{"compound": "CaPd₃Bi₂", "space_group": "C2/m", "method": "r2SCAN", "optical dielectric constant (real part, 633 nm)": -2.7, "imaginary part of the dielectric constant at a wavelength of 633 nm": 14}